DFT results

Compound & Space group & Method & ω_p [eV] & Fermi-surface rms average of v_F [×10⁵ m/s] & Product of electrical resistivity ρ and carrier mean free path λ [×10⁻¹⁶ Ω m²] & Lowest free-carrier plasma energy [eV] & ħω_p (max) [eV] & ρ_0λ along the best axis [×10⁻¹⁶ Ω m²] \\
\hline
Sc4In5Ga2 & P2/m, no. 10 & r²SCAN & 2.91 & 3.66 & 24.1 & 1.98 & 3.94 & 16.1 \\
NiRu2 & C2/c, no. 15 & r²SCAN & 4.10 & 2.81 & 9.43 & 3.89 & 4.42 & 7.95 \\
Sc3CSe2 & C2/m, no. 12 & r²SCAN & 3.31 & 4.50 & 21.1 & 2.39 & 3.74 & 16.8 \\
RhPtAl & Pnma, no. 62 & r²SCAN & 3.14 & 3.25 & 18.7 & 2.64 & 3.62 & 16.2 \\
Mg2RhIrO6 & R3, no. 146 & r²SCAN & 1.46 & 1.71 & 42.8 & 1.38 & 1.61 & 36.1 \\
Sr5Al2Sn7 & C2/m, no. 12 & r²SCAN & 1.42 & 2.73 & 71.6 & 1.23 & 1.67 & 55.2 \\
Ba3Cu2RuO9 & C2/m & r2SCAN+U & 0.89 & 1.04 & 70.9 & 0.23 & 1.38 & 32.9 \\
SrRuIrSi2 & I-4m2, no. 119 & r²SCAN & 3.96 & 5.26 & 16.8 & 3.45 & 4.82 & 12.0 \\